Within r2SCAN+rVV10, K$_{4}$CuIn$_{5}$Se$_{10}$ in I$\bar{4}$ is found to have a volume of 29.1 Å³/atom.

Cs$_{2}$Li$_{2}$SiO$_{4}$ in P$\bar{1}$ was studied in r2SCAN meta-GGA, where its volume equals 16.0 Å³/atom.

Cu3Rh in P63/mmc was studied in SG4, where its volume equals 12.0 Å³/atom.

ordered Sn$_{0.375}$Ge$_{0.25}$Si$_{0.375}$ in P3m1 (at 1 GPa) was studied in DFT (PBEsol), where its volume equals 25.3 Å³/atom.